Within r2SCAN meta-GGA, TaVSi6C8 in Pm (+3% uniaxial strain along [100], other dimensions held) is found to have a power reflection coefficient at 589 nm of 29.54 %, a refractive index at a wavelength of 589 nm of 3.312, an optical constant k at λ = 589 nm of 0.457, a refractive index at a wavelength of 193 nm of 2.964 and an optical constant k at λ = 193 nm of 1.563.
Within DFT (PBEsol), Sn$_4$AuNi in P4/mmm is found to have a power reflection coefficient at 589 nm of 67.03 %, a refractive index at a wavelength of 589 nm of 2.375, an optical constant k at λ = 589 nm of 4.174, a refractive index at a wavelength of 193 nm of 0.775 and an optical constant k at λ = 193 nm of 2.197.
In2B2Al3As7 in R3m (-1% biaxial strain in the (0001) plane) was studied in DFT (PBEsol), where its power reflection coefficient at 589 nm equals 36.69 %, its refractive index at a wavelength of 589 nm equals 3.957, its optical constant k at λ = 589 nm equals 0.652, its refractive index at a wavelength of 193 nm equals 1.181 and its optical constant k at λ = 193 nm equals 2.624.
CoCu$_2$Mo in Cmcm was studied in DFT (PBEsol), where its power reflection coefficient at 589 nm equals 60.55 %, its refractive index at a wavelength of 589 nm equals 3.901, its optical constant k at λ = 589 nm equals 3.941, its refractive index at a wavelength of 193 nm equals 1.192 and its optical constant k at λ = 193 nm equals 1.991.